Compound  Symmetry  Method  Result
LaRh2Ge2  #139  r²SCAN  unit-cell volume 187.0 Å³; number of atoms in the cell 10
TlFeSe2  C2/m  r2SCAN+rVV10  cell volume V 414.7 Å³; number of atoms in the cell 16
AgCu4F8  #12  r²SCAN  volume of the unit cell 384.0 Å³; number of formula units Z 2; volume per atom 14.77 Å³
Zn3TaVO8  #36  PET-OMAD-S (machine-learned potential)  conventional cell volume (Z = 4) 604.5 Å³; volume per atom 11.62 Å³
Gd4SiTe3  #139  r²SCAN  unit cell volume (16 atoms) 467.7 Å³; volume per atom 29.23 Å³
La4SbAs2Se  #10  r2SCAN+rVV10  volume of the unit cell (Z = 1) 243.5 Å³
CdCl2-type CoCl2  R-3m  r2SCANh  conventional cell volume (hexagonal axes, 9 atoms) 197.0 Å³
AlGa3P4  #215  GFN1-xTB (tight binding)  unit cell volume 177.7 Å³; number of formula units Z 1; volume per atom 22.21 Å³